DFT results

WMo2 [Cmcm]; r2SCAN; W-site V_zz: 1.72 ×10²¹ V/m²; asymmetry parameter η of the W EFG tensor: 0.01
NiAu5In4 [C2/m]; r2SCAN; Ni-site V_zz: -0.87 ×10²¹ V/m²; modulus of the nickel nuclear quadrupole coupling e²Qq/h: 3.41 MHz; highest Ni NQR frequency: 1.74 MHz
LaRhCuSi2 [I-4m2]; r2SCAN; Cu-site V_zz: 1.34 ×10²¹ V/m²; asymmetry parameter η of the Cu EFG tensor: 0.00; modulus of the copper nuclear quadrupole coupling e²Qq/h: 7.13 MHz; highest Cu NQR frequency: 3.56 MHz; Si-site V_zz: 2.42 ×10²¹ V/m²; asymmetry parameter η of the Si EFG tensor: 0.75
Ni4Sb3As [P-6m2]; r2SCAN; As-site V_zz: 5.91 ×10²¹ V/m²; asymmetry parameter η of the As EFG tensor: 0.00; modulus of the arsenic nuclear quadrupole coupling e²Qq/h: 44.4 MHz; highest As NQR frequency: 22.2 MHz
Ca2RuOsO6 [P21/m]; r2SCAN; Ru-site V_zz: 2.62 ×10²¹ V/m²; modulus of the ruthenium nuclear quadrupole coupling e²Qq/h: 29.1 MHz; highest Ru NQR frequency: 8.46 MHz
LaCoSb2 [I4/mmm]; r2SCAN; La-site V_zz: -1.50 ×10²¹ V/m²; asymmetry parameter η of the La EFG tensor: 0.38; modulus of the lanthanum nuclear quadrupole coupling e²Qq/h: 7.48 MHz; highest La NQR frequency: 1.58 MHz; Co-site V_zz: -2.26 ×10²¹ V/m²; asymmetry parameter η of the Co EFG tensor: 0.81
CuAu6Zn2 [C2/m]; r2SCAN; Cu-site V_zz: -2.29 ×10²¹ V/m²; asymmetry parameter η of the Cu EFG tensor: 0.84; modulus of the copper nuclear quadrupole coupling e²Qq/h: 12.2 MHz; highest Cu NQR frequency: 6.78 MHz; Zn-site V_zz: 0.95 ×10²¹ V/m²; asymmetry parameter η of the Zn EFG tensor: 0.38
Zn2AsBr [I-42d]; r²SCAN+rVV10; Zn-site V_zz: -13.0 ×10²¹ V/m²; asymmetry parameter η of the Zn EFG tensor: 0.30; modulus of the zinc nuclear quadrupole coupling e²Qq/h: 38.4 MHz; highest Zn NQR frequency: 11.3 MHz; As-site V_zz: 0.131 ×10²¹ V/m²; asymmetry parameter η of the As EFG tensor: 0.00
CsBeMnSe3 [Cmcm]; r²SCAN+rVV10; Cs-site V_zz: 9.80 ×10²¹ V/m²; asymmetry parameter η of the Cs EFG tensor: 0.86; modulus of the cesium nuclear quadrupole coupling e²Qq/h: 0.813 MHz; highest Cs NQR frequency: 0.160 MHz; Be-site V_zz: -0.15 ×10²¹ V/m²; asymmetry parameter η of the Be EFG tensor: 0.22
Cs2RbLuCl6 [Fm-3m]; r²SCAN+rVV10; Cs-site V_zz: 0.00 ×10²¹ V/m²; Rb-site V_zz: 0.00 ×10²¹ V/m²; Lu-site V_zz: 0.00 ×10²¹ V/m²; Cl-site V_zz: 2.60 ×10²¹ V/m²; asymmetry parameter η of the Cl EFG tensor: 0.00; modulus of the chlorine nuclear quadrupole coupling e²Qq/h: 5.13 MHz
Na3TlTh2Te6 [C2/m]; r²SCAN+rVV10; Tl-site V_zz: 6.96 ×10²¹ V/m²; asymmetry parameter η of the Tl EFG tensor: 0.27; Th-site V_zz: -8.31 ×10²¹ V/m²; asymmetry parameter η of the Th EFG tensor: 0.72; modulus of the thorium nuclear quadrupole coupling e²Qq/h: 625 MHz; highest Th NQR frequency: 173 MHz
C6H6CdN10O2S [P-1]; r²SCAN+rVV10; Cd-site V_zz: 3.78 ×10²¹ V/m²; asymmetry parameter η of the Cd EFG tensor: 0.62; S-site V_zz: -7.67 ×10²¹ V/m²; asymmetry parameter η of the S EFG tensor: 0.37; modulus of the sulfur nuclear quadrupole coupling e²Qq/h: 12.9 MHz; highest S NQR frequency: 6.58 MHz
Cs2PbCoBr6 [C2/m]; r²SCAN+U+rVV10; Cs-site V_zz: 3.40 ×10²¹ V/m²; asymmetry parameter η of the Cs EFG tensor: 0.37; modulus of the cesium nuclear quadrupole coupling e²Qq/h: 0.282 MHz; highest Cs NQR frequency: 0.060 MHz; Pb-site V_zz: -8.02 ×10²¹ V/m²; asymmetry parameter η of the Pb EFG tensor: 0.35
Ta4Ru5In [P4/mmm]; r2SCAN; In-site V_zz: -3.90 ×10²¹ V/m²; asymmetry parameter η of the In EFG tensor: 0.00; modulus of the indium nuclear quadrupole coupling e²Qq/h: 72.8 MHz; highest In NQR frequency: 12.1 MHz
Y4Se5S [C2/m]; r²SCAN+rVV10; S-site V_zz: -1.15 ×10²¹ V/m²; asymmetry parameter η of the S EFG tensor: 0.16; modulus of the sulfur nuclear quadrupole coupling e²Qq/h: 1.93 MHz; highest S NQR frequency: 0.969 MHz
Nb3PTe3 [P63/m]; r2SCAN; Te-site V_zz: -15.4 ×10²¹ V/m²; asymmetry parameter η of the Te EFG tensor: 0.17
WRhZn [P4/nmm]; r2SCAN; W-site V_zz: -3.76 ×10²¹ V/m²; asymmetry parameter η of the W EFG tensor: 0.00; Rh-site V_zz: 1.93 ×10²¹ V/m²; asymmetry parameter η of the Rh EFG tensor: 0.00; Zn-site V_zz: 1.23 ×10²¹ V/m²; asymmetry parameter η of the Zn EFG tensor: 0.00
HfZr2Ni2Pd2As4 [Pm]; r2SCAN; Hf-site V_zz: -7.16 ×10²¹ V/m²; asymmetry parameter η of the Hf EFG tensor: 0.34; modulus of the hafnium nuclear quadrupole coupling e²Qq/h: 583 MHz; highest Hf NQR frequency: 123 MHz
RbAgZrSe3 [P21/m]; r²SCAN+rVV10; Zr-site V_zz: -4.78 ×10²¹ V/m²; asymmetry parameter η of the Zr EFG tensor: 0.50; modulus of the zirconium nuclear quadrupole coupling e²Qq/h: 20.3 MHz; highest Zr NQR frequency: 5.84 MHz
NiPd3As2 [Ibam]; r2SCAN; Ni-site V_zz: -1.46 ×10²¹ V/m²; asymmetry parameter η of the Ni EFG tensor: 0.87; modulus of the nickel nuclear quadrupole coupling e²Qq/h: 5.71 MHz; highest Ni NQR frequency: 3.19 MHz; As-site V_zz: -7.49 ×10²¹ V/m²; asymmetry parameter η of the As EFG tensor: 0.01
SrPdAu4 [F-43m]; r2SCAN; Sr-site V_zz: 0.00 ×10²¹ V/m²; Pd-site V_zz: 0.00 ×10²¹ V/m²
Sr2Ag3Zn4Ga [P-4m2]; r2SCAN; Sr-site V_zz: 1.57 ×10²¹ V/m²; asymmetry parameter η of the Sr EFG tensor: 0.21; modulus of the strontium nuclear quadrupole coupling e²Qq/h: 11.6 MHz; highest Sr NQR frequency: 1.92 MHz; Ga-site V_zz: -2.91 ×10²¹ V/m²; asymmetry parameter η of the Ga EFG tensor: 0.00
Sr2Pd4CuP3 [P-4m2]; r2SCAN; Sr-site V_zz: 0.22 ×10²¹ V/m²; asymmetry parameter η of the Sr EFG tensor: 0.96; modulus of the strontium nuclear quadrupole coupling e²Qq/h: 1.61 MHz; highest Sr NQR frequency: 0.248 MHz; Cu-site V_zz: 2.99 ×10²¹ V/m²; asymmetry parameter η of the Cu EFG tensor: 0.00
sabinaite (Na4Zr2TiO4(CO3)4); r2SCAN; Zr-site V_zz: -10.4 ×10²¹ V/m²; asymmetry parameter η of the Zr EFG tensor: 0.87; modulus of the zirconium nuclear quadrupole coupling e²Qq/h: 44.4 MHz; highest Zr NQR frequency: 12.0 MHz; Ti-site V_zz: 8.75 ×10²¹ V/m²; asymmetry parameter η of the Ti EFG tensor: 0.38
NbV5W6 [Immm]; r2SCAN; Nb-site V_zz: -0.95 ×10²¹ V/m²; asymmetry parameter η of the Nb EFG tensor: 0.80; modulus of the niobium nuclear quadrupole coupling e²Qq/h: 7.36 MHz; highest Nb NQR frequency: 1.16 MHz
Li2MnHf2Se6 [C2/m]; r2SCAN; Li-site V_zz: 0.016 ×10²¹ V/m²; asymmetry parameter η of the Li EFG tensor: 0.28; modulus of the lithium nuclear quadrupole coupling e²Qq/h: 0.016 MHz; highest Li NQR frequency: 0.008 MHz; Mn-site V_zz: -1.87 ×10²¹ V/m²; asymmetry parameter η of the Mn EFG tensor: 0.19
PuTcB2 [Pnma]; r2SCAN; Tc-site V_zz: 13.2 ×10²¹ V/m²; asymmetry parameter η of the Tc EFG tensor: 0.03; modulus of the technetium nuclear quadrupole coupling e²Qq/h: 41.1 MHz; highest Tc NQR frequency: 6.86 MHz; B-site V_zz: -0.27 ×10²¹ V/m²; asymmetry parameter η of the B EFG tensor: 0.73
Na4LaY3Te8 [R-3m]; r²SCAN+rVV10; La-site V_zz: 0.85 ×10²¹ V/m²; asymmetry parameter η of the La EFG tensor: 0.00; modulus of the lanthanum nuclear quadrupole coupling e²Qq/h: 4.25 MHz; highest La NQR frequency: 0.910 MHz; Y-site V_zz: -0.48 ×10²¹ V/m²; asymmetry parameter η of the Y EFG tensor: 0.53
SrRuSbO6 [P312]; r2SCAN; Sr-site V_zz: -4.21 ×10²¹ V/m²; asymmetry parameter η of the Sr EFG tensor: 0.01; modulus of the strontium nuclear quadrupole coupling e²Qq/h: 31.0 MHz; highest Sr NQR frequency: 5.17 MHz; Ru-site V_zz: 1.79 ×10²¹ V/m²; asymmetry parameter η of the Ru EFG tensor: 0.22
CsIn2AcBr6 [R3]; r²SCAN+rVV10; Cs-site V_zz: 5.88 ×10²¹ V/m²; asymmetry parameter η of the Cs EFG tensor: 0.00; modulus of the cesium nuclear quadrupole coupling e²Qq/h: 0.488 MHz; highest Cs NQR frequency: 0.105 MHz; Ac-site V_zz: 7.37 ×10²¹ V/m²; asymmetry parameter η of the Ac EFG tensor: 0.00
SbI5Cl6 [P-1]; r²SCAN+rVV10; Sb-site V_zz: 9.43 ×10²¹ V/m²; asymmetry parameter η of the Sb EFG tensor: 0.53; modulus of the antimony nuclear quadrupole coupling e²Qq/h: 124 MHz; highest Sb NQR frequency: 35.4 MHz
C24H24FeN6O2Se2 [P-1]; r²SCAN+rVV10; Se-site V_zz: 54.7 ×10²¹ V/m²; asymmetry parameter η of the Se EFG tensor: 0.05